Calculated properties

Calculations on VCoRuSi (space group F-43m, no. 216) with r²SCAN yield a density of 8.14 g/cm³.
With r²SCAN, we obtain for the 193Ir nuclear gamma resonance (NGR) spectrum of Li2TiTaIr2Ga2 (space group P-4m2, no. 115) an isomer shift against Ir metal (Ir) of 1.27 mm/s.
Calculations on Na2MnSiO4 (space group Pc) with r2SCAN+U and HSE06 yield an electronic permittivity of 2.57, an ionic permittivity of 3.06, a refractive index of 1.60, a birefringence of 0.021, a reflectance below the gap of 0.054 and an electronic polarisability of 8.59 Å³ per formula unit.
With r2SCAN+rVV10, we obtain for In2GeS (space group I-42d, no. 122) an isochoric specific heat at 298 K of 0.281 J/(g K).
Calculations on BaFe2TiO6 (space group Cm, no. 8) with r2SCAN+U yield a volume of 11.9 Å³ per atom.
With GGA-PBEsol, we obtain for In4Bi3SbS12 (space group Pm, no. 6) a mean electron mass of 0.37 electron masses.
Calculations on interstitial Ba in Ba2Zr7O16 (space group R-3) with r2SCAN with HSE06 band edges (remark: further charges may be stable) yield an emission width at 300 K (hole capture at charge +1) of 0.61 eV.
With r²SCAN, we obtain for Pd5Cu7 (space group C2/m) a states at the Fermi level of 0.35 per eV per atom.
With r²SCAN, we obtain for Cu2ZnSiSe3S (space group Cm, no. 8) an energy of formation of -0.53 eV per atom.
With r2SCAN+rVV10, we obtain for C4H14O6P2Sn (space group P2_1/c, no. 14) a field gradient Vzz (Sn) of -58.0 ×10²¹ V/m², a field gradient's asymmetry (Sn) of 0.03, a field gradient Vzz (P) of 4.17 ×10²¹ V/m² and a field gradient's asymmetry (P) of 0.23.
Calculations on ScPd2AgAl2 (space group P-3m1, no. 164) with r²SCAN yield an interband ε2 (3 eV) of 8.7 and an interband ε2 (5 eV) of 5.8.
With r2SCAN+U+rVV10 shifted to the HSE06 gap, we obtain for BaFeCl4 (space group I4_122, no. 98) a refractive index at long wavelengths of 1.67, an electronic permittivity of 2.78, a refractive index at 589 nm of 1.69, a birefringence at long wavelengths of 0.036, a birefringence at 589 nm of 0.039 and a Abbe number of 37.
With r2SCAN+SOC, we obtain for ZrFe4Sn (space group F-43m, no. 216) an orbital moments (spins along a, Zr) of -0.016 μB and an orbital moments (spins along a, Fe) of 0.047 μB.
Calculations on interstitial carbon complexed with a substitutional scandium impurity at the silicon site (C_{i}–Sc_{Si}) in 4H-carborundum with HSE yield a net spin moment (charge +1) of 0 μB, a net spin moment (charge 0) of 1 μB, a net spin moment (charge -1) of 0 μB and a net spin moment (charge -2) of 1 μB.
Calculations on Zn substituting for Cu in LaYAgCu (space group P4mm) (1 in 8) with GGA-PBEsol yield a density of states within about 0.4 eV of the Fermi level of 0.896 states/eV per atom.
With r²SCAN, we obtain for SrPtAgGe2 (space group F222, no. 22) a density of states within about 0.4 eV of the Fermi level of 0.440 states/eV per atom and a highest zone-centre vibration of the computed cell of 199.3 cm⁻¹.